* barium dititanate (010) surface (space group #12), outermost layer BaTi2O5, subsurface BaTi2O5: DFT (r2SCAN) γ_surf 0.87 J/m²
* Sc2Au (010) surface (space group #62): DFT (r2SCAN) γ_surf 1.51 J/m²
* KBaCu2Sb2 (11-24) surface (space group #164): r2SCAN+rVV10 γ_surf 0.73 J/m²
* Li2BaMg2GeTe2 (10-17) surface (space group #166): r2SCAN+rVV10 γ_surf 0.55 J/m²
* InAl2N3 (150) surface (space group #36): DFT (r2SCAN) γ_surf 1.97 J/m²
* Ti3Ru2 (space group P4/mmm), (110) surface, 6.5 Å film: r2SCAN+D3(BJ)-ATM (remark: doubtful: it includes the strain energy of another functional's geometry) γ_surf 2.77 J/m²
* Zr5SnTe2 (211) surface (space group #140): r2SCAN+rVV10 γ_surf 1.38 J/m²
* CaCu5-type ThFe5 (11-20) surface: DFT (r2SCAN) γ_surf 2.01 J/m²